Simulation summary

| Formula | Space group | Functional | Result |
|---|---|---|---|
| TiTaNb2Mo4 | R-3m | PET-MAD-S 1.6 (machine-learned potential) | cell volume (hexagonal axes, Z = 3) 400.5 Å³ |
| tetragonal NdAgOS | No. 129 | HSE | cell volume V (8 atoms) 146.2 Å³ |
| tetragonal potassium palladium hydride (K2PdH5) | No. 123 | r2SCAN+rVV10 | volume of the unit cell 257.1 Å³; number of atoms in the cell 16 |
| rocksalt SrO | No. 225 | r²SCAN | unit cell volume (8 atoms) 137.4 Å³; volume per atom 17.17 Å³ |
| monoclinic Cu2SiSe3 | No. 14 | r2SCAN+rVV10 | cell volume V 487.7 Å³; number of atoms in the cell 24 |
| PtGa2SiS6 | Pmn21 | r2SCAN+rVV10 | conventional cell volume (20 atoms) 438.2 Å³ |
| HgCdTe2 | R3m | MACE-MPA-0 (machine-learned potential) | cell volume V (hexagonal axes) 442.8 Å³; number of formula units Z 3; volume per atom 36.90 Å³ |
| rhombohedral Sr3Bi2 intermetallic | No. 167 | MACE-MPA-0 (machine-learned potential) | volume of the unit cell (hexagonal axes) 1392 Å³; number of formula units Z 6 |
| rhombohedral SiGe | No. 166 | GGA-PBE | volume of the unit cell (hexagonal axes) 263.7 Å³; number of formula units Z 6; volume per atom 21.98 Å³ |
| PtGe | F-43m | GGA-PBEsol | conventional cell volume (8 atoms) 170.9 Å³ |
| monoclinic U2O3Br4 | No. 12 | r2SCAN+rVV10 | unit cell volume 511.4 Å³; number of formula units Z 2; volume per atom 28.41 Å³ |
| Ba2CaO3 | Immm | rigid-ion Morse (force field) | conventional cell volume 218.3 Å³; number of atoms in the cell 12 |
| tetragonal GaAl4Sb2As3 | No. 119 | r²SCAN | cell volume V (20 atoms) 505.6 Å³; volume per atom 25.28 Å³ |
| orthorhombic vanadium titanium tantalum germanide (VTiTaGe3) | No. 44 | GGA-PBEsol | cell volume V (12 atoms) 198.6 Å³ |
| tetragonal BaZn2Al2 intermetallic | No. 123 | HSE | conventional cell volume (5 atoms) 112.9 Å³ |
| PdCuAu6 | I4/mmm | r²SCAN | unit cell volume (16 atoms) 264.6 Å³ |